{"compound": "cubic Cs4B6Bi3Sb8", "space_group": "F23", "system": "temperature: 300", "method": "r2SCAN", "four-phonon scattering fraction for heat-carrying modes at room temperature from the Boltzmann transport equation with r2SCAN [%]": 10.0, "phonon MFP at 50% of cumulative κL at room temperature from the Boltzmann transport equation with r2SCAN [nm]": 16.5}